Computed values

jarosite (KFe₃(SO₄)₂(OH)₆) | r²SCAN+U | highest phonon frequency 3621 cm-1 | highest longitudinal phonon frequency at gamma 3621 cm-1 | mean phonon frequency 726 cm-1 | Debye temperature of the mean phonon frequency 1393 K | widest phonon gap 2331 cm-1 | zero point energy 135.0 meV/atom
La₂AgAlTe₅ (lanthanum silver aluminum telluride) in Cmc2₁, No. 36 | r²SCAN+rVV10 | highest phonon frequency 356 cm-1 | highest longitudinal phonon frequency at gamma 356 cm-1 | mean phonon frequency 112 cm-1 | Debye temperature of the mean phonon frequency 214 K | widest phonon gap 119 cm-1 | zero point energy 20.8 meV/atom
NbCuGa₂ intermetallic in P4/mmm, No. 123 | r2SCAN meta-GGA | highest phonon frequency 298 cm-1 | mean phonon frequency 166 cm-1 | Debye temperature of the mean phonon frequency 318 K | widest phonon gap 0 cm-1 | zero point energy 30.8 meV/atom | isochoric specific heat at 298 K 0.318 J/(g K)
CdZnTe₂ (cadmium zinc telluride) in P3m1, No. 156 | r²SCAN+rVV10 | highest phonon frequency 196 cm-1 | highest longitudinal phonon frequency at gamma 196 cm-1 | mean phonon frequency 113 cm-1 | Debye temperature of the mean phonon frequency 216 K | widest phonon gap 0 cm-1 | zero point energy 21.0 meV/atom
LiUO₂(PO₄)·4H₂O in P4/n, No. 85 | r²SCAN+rVV10 | highest phonon frequency 3549 cm-1 | highest longitudinal phonon frequency at gamma 3547 cm-1 | mean phonon frequency 908 cm-1 | Debye temperature of the mean phonon frequency 1741 K | widest phonon gap 1627 cm-1 | zero point energy 168.8 meV/atom
Hg₂SnSiAs₄ in I4̄, No. 82 | r²SCAN+rVV10 (remark: may be too low, without LO-TO splitting) | highest phonon frequency 386 cm-1
BiAl₂Te₄ (bismuth aluminum telluride) in P4/nnc, No. 126 | r²SCAN+rVV10 | highest phonon frequency 371 cm-1 | mean phonon frequency 145 cm-1 | Debye temperature of the mean phonon frequency 279 K | widest phonon gap 110 cm-1 | zero point energy 27.0 meV/atom | isochoric specific heat at 298 K 0.213 J/(g K)
Mg₄MnTe₄S in I4̄, No. 82 | r²SCAN+rVV10 | highest phonon frequency 344 cm-1 | highest longitudinal phonon frequency at gamma 342 cm-1 | mean phonon frequency 170 cm-1 | Debye temperature of the mean phonon frequency 326 K | widest phonon gap 31 cm-1 | zero point energy 31.6 meV/atom